We ran r²SCAN on hcp Dy (space group P63/mmc) and found that its Dy site magnetic moment without 4f moments is 0.35 μ_B.